Calculated properties

According to r2SCAN+rVV10, Y3Sb2Te (Immm) (remark: metallic, and in good metals electrons carry most of the heat) has a K/μ of 1.62, a P-wave velocity V_P of 4.50 km s⁻¹, a transverse sound velocity of 2.62 km s⁻¹, a Debye sound velocity v_D of 2.90 km s⁻¹, a Debye temperature of 280 K and a theoretical minimum κ_L of 0.57 W/(m K).
According to r²SCAN, BaMgGa2Al (I-4m2) (remark: metallic, and in good metals electrons carry most of the heat) has a K/μ of 1.26, a P-wave velocity V_P of 4.73 km s⁻¹, a transverse sound velocity of 2.93 km s⁻¹, a Debye sound velocity v_D of 3.23 km s⁻¹, a Debye temperature of 334 K and a theoretical minimum κ_L of 0.71 W/(m K).